r2SCAN+rVV10 gives rhombohedral Ba2IrGa (R3m) a crystal density of 6.15 g cm⁻³, an energy above the convex hull of competing phases of -10 meV per atom, a cohesive energy Ec of 4.20 eV per atom and an electronic density of states at the Fermi level N(EF) of 0.92 per eV per atom.